{"compound": "Pd3SrO6", "space_group": "Cmmm, no. 65", "method": "r²SCAN", "elastic shear modulus [GPa]": 64, "modulus of elasticity [GPa]": 170}
{"compound": "Fe2(C2O4)(HPO4)2·4H2O", "space_group": "P21/c, no. 14", "method": "r2SCAN+U+rVV10", "bulk modulus [GPa]": 41}
{"compound": "cubic gallium monoarsenide", "system": "As_Ga-Zn_Ga pair", "method": "r²SCAN", "binding energy Eb (positive = bound) for As_Ga^2+ + Zn_Ga^- -> (As_Ga–Zn_Ga)^+ [eV]": 0.57, "binding energy Eb (positive = bound) for As_Ga^+ + Zn_Ga^- -> (As_Ga–Zn_Ga)^0 [eV]": 0.30, "binding energy Eb (positive = bound) for As_Ga^0 + Zn_Ga^- -> (As_Ga–Zn_Ga)^- [eV]": 0.05}
{"compound": "HfK2Ge2O7", "space_group": "C2/c, no. 15", "method": "r2SCAN shifted to the HSE06 gap", "direct absorption edge (α = 1 μm⁻¹) [eV]": 6.17, "computed absorption onset energy minus bandgap [eV]": 0.31, "direct absorption edge (α = 10 μm⁻¹) [eV]": 6.81, "absorption coefficient at 589 nm from direct transitions [per μm]": 0.00, "ideal PCE at 0.5 μm absorber thickness (direct transitions only) [%]": 0.0}